DFT results

Formula  Space group  System  Method  Remark  Result
Co3Pt12Zn  P4/mmm  -  r2SCAN  -  nearest neighbours (Co–Pt) 2.72 Å; nearest neighbours (Pt–Pt) 2.73 Å; nearest neighbours (Pt–Zn) 2.74 Å
TaNb6WC4  P3m1  +0.5% biaxial strain in the (0001) plane  CHGNet 0.3.0 (machine-learned potential)  -  volume 14.1 Å³/atom
RbYS2  R-3m  interstitial Rb  HSE06  -  transition level above valence band (+1/0) 3.20 eV; transition level below conduction band (+1/0) 0.07 eV
cubic AlNiFeNb  F-43m  -  r2SCAN  -  reflectance (450 nm) 55 %; reflectance (550 nm) 52 %; reflectance (633 nm) 53 %; reflectance (650 nm) 54 %
hexagonal magnesium cyanamide  P63/mmc  Dy replacing Mg  r2SCAN with HSE06 band edges  further charges may be stable; 4f levels left out  transition level above valence band (+1/-1) 3.81 eV; transition level below conduction band (+1/-1) 1.16 eV
triclinic Re2Mo10ThPbSe6S10  P-1  -  r2SCAN  -  calculated band gap 1.08 eV
AlIn3P2AsSb  P1  -1% uniaxial strain along [010]  MACE-MPA-0+D3(BJ) (machine-learned potential)  -  lowest optical phonon at the zone centre (negative if imaginary) 59.30 cm⁻¹
hexagonal BiNa4K2Sb  P-6m2  -  r2SCAN+rVV10  -  mean electron mass 0.09 m_e